First-principles data

Formula & Symmetry & Case & Functional & Calculated band gap [eV] \\
\hline
MgBi2 & P4/nmm, #129 & - & r2SCAN+rVV10 & 0.00 \\
ordered Ga1.5Al1.5N2As & P3m1, #156 & lattice fixed to that of Ga3Al3N4P2 & SCAN & 0.00 \\
ordered Cd0.75Zn0.25S & P-43m, #215 & under 6 GPa & AM05 & 1.43 \\
In0.883Al0.117N & P6_3mc, #186 & random alloy & HSE & 1.07 \\